First-principles data

Pb5Zr4TiO15 [Cm] was studied in DFT-r2SCAN, where its highest infrared-active longitudinal optical mode frequency equals 741 cm-1.
NiMn5N5 [No. 123] was studied in DFT-r2SCAN, where its formation energy from the elements equals -0.53 eV/atom.
Within r²SCAN+rVV10, Sr4OCl6 [P63mc] is found to have a valence-band separation Ev1 − Ev2 of 0.00 eV.
The (221) surface of YNi4Si [Cmmm] (no spin) was studied in DFT-r2SCAN, where its workfunction equals 3.95 eV.